Q: What does HSE06+D3(BJ) give for Mo2Se3Te (space group P-1)?
A: The unit cell volume is 244.8 Å³ and the number of formula units Z is 2.

Q: What does r²SCAN give for BiPO4 (space group Cmcm)?
A: The cell volume V (24 atoms) is 320.9 Å³.

Task: estimate the r²SCAN result for ordered Zr0.5Ti0.5Nb (space group Fm-3m).
Answer: volume of the conventional unit cell (16 atoms) 301.9 Å³

Q: What does BEEF-vdW give for Ni2NbSn (space group Fm-3m)?
A: The unit cell volume (Z = 4) is 241.1 Å³.

Task: estimate the r²SCAN result for La3MgBi5 (space group P6_3/mcm).
Answer: conventional cell volume 554.2 Å³ and number of formula units Z 2

Q: What does PBE give for NiAgIn (space group P6_3/mmc)?
A: The volume of the unit cell is 102.6 Å³ and the number of formula units Z is 2.

Task: estimate the HSE06 result for In5SnSb3Te (space group P1).
Answer: volume of the unit cell (10 atoms) 356.5 Å³

Q: What does r²SCAN+rVV10 give for CuVSe2 (space group I-42d)?
A: The volume of the unit cell (16 atoms) is 346.6 Å³ and the volume per atom is 21.66 Å³.

Q: What does PBEsol give for Cr2CN (space group P-6m2)?
A: The conventional cell volume is 63.51 Å³ and the number of formula units Z is 2.

Task: estimate the PBEsol result for In3Ga3AlSb7 (space group R3m).
Answer: unit-cell volume (hexagonal axes) 1311 Å³ and number of atoms in the cell 42

Q: What does PET-MAD-S 1.6 (machine-learned potential) give for Zr3VIn2C2 (space group P3m1)?
A: The cell volume is 136.6 Å³ and the number of formula units Z is 1.

Task: estimate the r²SCAN result for BaZrPI (space group R3m).
Answer: volume of the unit cell (hexagonal axes) 353.9 Å³ and number of formula units Z 3